Calculated properties

RuKO3 (space group #201); r2SCAN meta-GGA; total moment μ_tot: 0.00 μB per formula unit
Co2LuLiB8 (space group #38); r2SCAN meta-GGA; magnetic moment: 0.00 μB/formula unit
ZnTe (zinc telluride) (space group #160); DFT (PBE); magnetic moment: 0.00 μB/formula unit
FeWSi (space group #62); r2SCAN meta-GGA; magnetic moment: 0.00 μB per formula unit
MnCo3O4 (space group #139); r2SCAN+U; net magnetic moment: 0.00 μB per formula unit
Rh2S3 (rhodium sesquisulfide) (space group #167); r2SCAN+rVV10; total spin moment: 0.00 μB per formula unit
Ca3Rh4Ge13 (space group Pm-3n); r2SCAN meta-GGA; total magnetic moment: 0.00 μB per formula unit
Al3Ni2Ru4Ti3 (space group #164); TM (remark: another spin order may be lower); magnetic moment: 0.98 μB per formula unit